{"compound": "La2MgRh3Sb4", "space_group": "P-4m2", "method": "r²SCAN", "Fermi-level density of states [per eV per atom]": 0.38}
{"compound": "intermetallic Sr3Ag2In9", "space_group": "Immm", "method": "r²SCAN", "Fermi-level density of states [per eV per atom]": 0.24}
{"compound": "strontium yttrium scandium sulfide (Sr2YScS4)", "space_group": "P2/m", "method": "r²SCAN", "Fermi-level density of states [per eV per atom]": 0.40}
{"compound": "intermetallic La2AuZn3Al4", "space_group": "P-4m2", "method": "r²SCAN", "Fermi-level density of states [per eV per atom]": 0.33}